Calculations on CsBi$_2$ (space group Fd-3m) with DFT-PBEsol yield a conventional cell volume of 895.5 Å³ and a number of formula units Z of 8.